Na2AgCl3 (010) (Immm), 11.1 Å thick / hybrid DFT (HSE06) / surface ionisation energy: 6.64 eV
BeCN2 (I-4m2) / PET-OMat-S (machine-learned potential) / lowest zone-centre optic mode frequency (negative when imaginary): 358.0 1/cm
Ba2PrPaS6 (P21/c) / r2SCAN+rVV10 / electron density-of-states effective mass: 20 m0 / effective conduction band density of states (300 K): 2.2e+21 cm^-3 / energy separation to the next conduction band: 0.00 eV / effective mass of holes: 3.7 m0 / hole DOS effective mass: 9.7 m0 / NV (300 K): 7.5e+20 cm^-3
TlMgAlCl6 (P312) / r2SCAN+rVV10 / energy above the ground-state hull: 53 meV/atom / E_coh per atom: 3.58 eV atom⁻¹ / theoretical density: 3.25 g/cm^3 / ΔEf with SOC: -1.806 eV atom⁻¹
Y2Si (I4/mcm) / DFT (r2SCAN) / maximum on-site magnetic moment: 0.37 Bohr magnetons / net magnetization: 0.30 T / magnitude of the spin polarisation of the Fermi-level density of states: 0.00 % / lowest energy among non-FM spin configurations, referenced to FM: 8 meV per magnetic atom
LaMoO4 (C2/c), at 600 kelvin / r2SCAN+U / a-axis lattice thermal conductivity: 1.9 W/mK / phonon thermal conductivity along b: 1.6 W/mK / lattice thermal conductivity along the c axis: 2.0 W/mK
Sr2Mg4SnGe3 (P-4m2) / DFT (r2SCAN) / imaginary dielectric function ε2 (interband only) at 0.5 eV: 22 / imaginary dielectric function ε2 (interband only) at 0.75 eV: 7.3 / imaginary dielectric function ε2 (interband only) at 1 eV: 4.7 / imaginary dielectric function ε2 (interband only) at 1.25 eV: 4.4 / imaginary dielectric function ε2 (interband only) at 1.5 eV: 5.0 / imaginary dielectric function ε2 (interband only) at 2 eV: 12
MgBeSe2 (I-42d) / DFT (r2SCAN) / magnetic moment: 0.00 μB per atom
FrAmTe2 (R-3m) / r2SCAN+rVV10 / plasma energy ħω_p: 1.60 eV / rms electron group velocity at EF: 2.29 ×10⁵ m/s / figure of merit ρ0λ: 49.3 ×10⁻¹⁶ Ω m² / minimum plasma frequency: 0.59 eV / Drude plasma energy (maximum over directions): 1.91 eV / product of resistivity and electron mean free path along the most favourable axis: 35.9 ×10⁻¹⁶ Ω m²
L12 CoNi3 (Pm-3m) / DFT (r2SCAN) (remark: metallic, and in good metals electrons carry most of the heat) / Pugh's ductility index (B/G): 2.32 / longitudinal sound velocity vL: 6.06 km/s / vt: 3.17 km/s / mean acoustic wave velocity: 3.54 km/s / TD: 480 K / minimum lattice thermal conductivity: 1.4 W/mK
PbGeSi3 (Imm2) / DFT (r2SCAN) / theoretical density: 5.048 g/cm^3 / ⟨dNN⟩: 2.437 Å / cell length a: 4.062 Å / b: 20.32 Å / unit-cell parameter c: 5.804 Å / mean nearest-neighbour (NN) distance of lead for a coordination number of 4: 2.634 Å
ordered NaSn0.5Ge0.5I1.5Br1.5 (10-1) (P21/m) / r2SCAN+rVV10 / γ_surf: 0.14 J/m2
MnCo4 (I4/m) / r2SCAN + spin-orbit coupling / m_orb(Co) for M ∥ c: 0.073 Bohr magnetons / Co orbital magnetic moment (spin quantization axis along a): 0.073 Bohr magnetons
Rb2ScGaI6 (R-3) / r2SCAN+rVV10 / rubidium electric field gradient (Vzz): 1.72 ×10²¹ V/m² / asymmetry parameter η of the Rb EFG tensor: 0.00 / abs(CQ) for Rb: 5.55 MHz / highest zero-field quadrupole resonance frequency of the Rb nuclei: 2.77 MHz / scandium electric field gradient (Vzz): 0.27 ×10²¹ V/m² / asymmetry parameter η of the Sc EFG tensor: 0.00
Fe2O(PO4) (C2/c) / GW (G0W0@HSE06) / quasiparticle renormalization factor Z at the VBM: 0.64 / spectral weight of the quasiparticle peak at the CBM: 0.63
ordered In0.5Ga0.5Y2N3 (Cm) / PET-OMat-S (machine-learned potential) (remark: without LO-TO splitting) / maximum zone-center phonon frequency (no LO-TO splitting): 619 1/cm